DFT results

CsRb2GdF6 (No. 12)
functional: r²SCAN
site moments (Gd): 6.84 μB

Mg2MoO4(SeO3) (No. 4)
functional: r²SCAN
energy above hull: 5 meV/atom
cohesive energy: 5.03 eV/atom
density: 3.66 g/cm³